1. HfZrO$_4$ (Pmn2$_1$), +1.5% [100] uniaxial strain: OFR2 calculated band gap 3.4 eV
2. La4Mg3Fe (P4/mmm): r2SCAN energy above hull 109 meV/atom, cohesive energy 3.18 eV/atom, density 4.76 g/cm³